formula, space group, functional, result
CrSbO3, "R-3, No. 148", r2SCAN+U+rVV10, volume of the unit cell (hexagonal axes) 435.3 Å³; number of formula units Z 6
NaYAgIn, "P4mm, No. 99", PET-OMat-S (machine-learned potential), volume of the unit cell 102.0 Å³; number of atoms in the cell 4
CoNi3Si8, "P4/mmm, No. 123", SevenNet-l3i5 (machine-learned potential), volume of the unit cell (Z = 1) 158.0 Å³; volume per atom 13.17 Å³
Pb2STe, P3m1, MACE-MPA-0 (machine-learned potential), volume of the unit cell 129.8 Å³; number of atoms in the cell 4; volume per atom 32.45 Å³
InGaAs2, P3m1, MACE-MPA-0 (machine-learned potential), volume of the unit cell 214.7 Å³; number of formula units Z 2
MoPtCu, "P-6m2, No. 187", PET-OMAD-S (machine-learned potential), volume of the unit cell 41.59 Å³; number of formula units Z 1
PbSn4S5, I4/mmm, DFT (PBEsol), volume of the unit cell 480.9 Å³; number of formula units Z 2
Sc3AlO6, "R-3, No. 148", TM, "volume of the unit cell (hexagonal axes, 60 atoms) 666.9 Å³"